Fe2Co2Ge [R-3m, rhombohedral]; r²SCAN; cell volume V (hexagonal axes): 345.0 Å³; number of formula units Z: 6
SnSi11 [P-4m2, tetragonal]; PET-OMat-S (machine-learned potential); cell volume V: 257.9 Å³; number of atoms in the cell: 12
OsRuFe2P4 [Pm, monoclinic]; MS-B86bl; cell volume V (Z = 1): 98.41 Å³
AgLi2Sb [Fm-3m, cubic]; r2SCAN+D3(BJ) (remark: doubtful: the cell's symmetry or starting geometry may have kept it from a lower structure); cell volume V: 271.0 Å³; number of atoms in the cell: 16
Ti6PtIn [Pm-3, cubic]; r²SCAN; cell volume V (Z = 1): 134.9 Å³
CsTlBr4 [P21/c, monoclinic]; r2SCAN+rVV10; cell volume V: 882.2 Å³; number of formula units Z: 4
AgCuIn2 [P-6m2, hexagonal]; HSE06; cell volume V: 78.30 Å³; number of formula units Z: 1
SiGe [Cmc21, orthorhombic]; PBEsol; cell volume V (8 atoms): 169.7 Å³
Ca2C3H3IBr3 [P-3, trigonal]; r²SCAN; cell volume V: 523.4 Å³; number of atoms in the cell: 24
Fe3PtNi4 [P4/mmm, tetragonal]; MACE-MPA-0 (machine-learned potential); cell volume V (8 atoms): 95.78 Å³
Y2HfTiO7 [Cm, monoclinic]; MACE-MPA-0 (machine-learned potential); cell volume V: 350.6 Å³; number of atoms in the cell: 22; volume per atom: 15.94 Å³
hexagonal CoNiP; r²SCAN; cell volume V: 94.77 Å³; number of formula units Z: 3